Formula  Symmetry  Case  Theory  Formation energy [eV per atom]
Al1 N3 Sc1 Y1  Imm2, no. 44  -  DFT (PBEsol)  -1.59
Ag1 La2 Ni1 O5  P4/mbm, no. 127  -  r2SCAN meta-GGA  -2.25
Ag1 Li1 O6 V2  C2, no. 5  treated as non-magnetic  r2SCAN meta-GGA  -2.18
Be2 I1 La2 Os2  I4/mmm, no. 139  -  r2SCAN+rVV10  -0.58